First-principles data

- CdBiSb [P1, #1]: r²SCAN+rVV10 shear modulus 15.6 GPa, Young's modulus 42.8 GPa, Poisson ratio 0.37, density 8.82 g/cm³, hydrostatic bulk modulus 56.7 GPa, universal anisotropy index 2.4
- Rh4Pd2In2C [P4/mmm]: r2SCAN shear modulus 70.6 GPa, Young's modulus 189 GPa, Poisson ratio 0.34, density 11 g/cm³, hydrostatic bulk modulus 194 GPa, universal anisotropy index 0.43
- Ho₄Zr₃O₁₂ [P1̄, #2]: r²SCAN+rVV10 shear modulus 83 GPa, Young's modulus 217 GPa
- Zr₂RhCu [P2₁/m, #11]: r2SCAN shear modulus 39.6 GPa, Young's modulus 109 GPa, Poisson ratio 0.37, density 8.10 g/cm³, hydrostatic bulk modulus 140 GPa, universal anisotropy index 1.8
- scheelite-type calcium molybdenum oxide: r²SCAN+rVV10 shear modulus 42.6 GPa, Young's modulus 110 GPa; vs measured: shear modulus 40 GPa, Young's modulus 103 GPa
- Co₃Ni₆Pd₂H₅ [P3̄m1, #164]: r2SCAN shear modulus 68 GPa, Young's modulus 182 GPa
- ScNi₄Si [Cmmm, #65]: r2SCAN shear modulus 86.3 GPa, Young's modulus 224 GPa, Poisson ratio 0.30, density 6.82 g/cm³, hydrostatic bulk modulus 183 GPa, universal anisotropy index 0.17
- Sc₆C₂S [P3̄1m, #162]: r2SCAN shear modulus 35.5 GPa, Young's modulus 92.7 GPa, Poisson ratio 0.30, density 3.17 g/cm³, hydrostatic bulk modulus 78.4 GPa, universal anisotropy index 6.2
- CaZr₄N₆ [Cmcm, #63]: r2SCAN shear modulus 105 GPa, Young's modulus 264 GPa, Poisson ratio 0.26, density 5.67 g/cm³, hydrostatic bulk modulus 183 GPa, universal anisotropy index 0.52
- Ba₂Ag₂PbBi₂Te₄ [P3̄m1, #164]: r²SCAN+rVV10 shear modulus 14 GPa, Young's modulus 38 GPa
- ZnGa3 [P4/mmm]: r2SCAN shear modulus 6.3 GPa, Young's modulus 18.4 GPa, Poisson ratio 0.45, density 6.76 g/cm³, hydrostatic bulk modulus 62.9 GPa, universal anisotropy index 1.4
- GaSe₂ [P1̄, #2]: r²SCAN+D4 shear modulus 13 GPa, Young's modulus 33 GPa
- YCuSi₂ [Cmcm, #63]: r2SCAN shear modulus 69.7 GPa, Young's modulus 174 GPa, Poisson ratio 0.25, density 5.15 g/cm³, hydrostatic bulk modulus 112 GPa, universal anisotropy index 0.18
- CaTi₁₁B₂₄ [R3̄m, #166]: r2SCAN shear modulus 257 GPa, Young's modulus 572 GPa
- BaSr₂Zn [P4mm, #99]: r2SCAN shear modulus 10.4 GPa, Young's modulus 25.5 GPa, Poisson ratio 0.23, density 3.54 g/cm³, hydrostatic bulk modulus 15.8 GPa, universal anisotropy index 0.20
- La₂Ru₃Ir [R3̄m, #166]: r2SCAN shear modulus 13.5 GPa, Young's modulus 39.4 GPa, Poisson ratio 0.46, density 11.3 g/cm³, hydrostatic bulk modulus 159 GPa, universal anisotropy index 7.5
- Ga₁₁AlO₁₈ [Cm, #8]: r²SCAN+rVV10 shear modulus 82 GPa, Young's modulus 215 GPa
- CaNbO₃ [P1̄, #2]: r2SCAN shear modulus 60.5 GPa, Young's modulus 159 GPa, Poisson ratio 0.31, density 4.61 g/cm³, hydrostatic bulk modulus 136 GPa, universal anisotropy index 0.49
- Co₂NiAl₄ [R3̄m, #166]: r2SCAN shear modulus 101 GPa, Young's modulus 249 GPa, Poisson ratio 0.24, density 5.31 g/cm³, hydrostatic bulk modulus 159 GPa, universal anisotropy index 0.02
- HfOSe [P213]: r2SCAN shear modulus 61 GPa, Young's modulus 161 GPa
- aluminium selenate [R3̄, #148]: r2SCAN shear modulus 42.5 GPa, Young's modulus 103 GPa, Poisson ratio 0.22, density 3.61 g/cm³, hydrostatic bulk modulus 60.9 GPa, universal anisotropy index 0.26; vs measured: density 3.56 g/cm³ (rhombohedral, powder)
- CsMnIO₆ [P2₁/m, #11]: r²SCAN+U shear modulus 72 GPa, Young's modulus 175 GPa
- strontium tin oxide [C2/m, #12]: r2SCAN shear modulus 38.6 GPa, Young's modulus 104 GPa, Poisson ratio 0.35, density 5.67 g/cm³, hydrostatic bulk modulus 111 GPa, universal anisotropy index 3.5; vs measured: SrSnO3 (perovskite, Pnma): density 6.434 g/cm³ (from unit-cell volume)
- Ca3AgAl3Ge2 [P-62m]: r2SCAN shear modulus 52.2 GPa, Young's modulus 123 GPa, Poisson ratio 0.18, density 4.00 g/cm³, hydrostatic bulk modulus 63.6 GPa, universal anisotropy index 0.13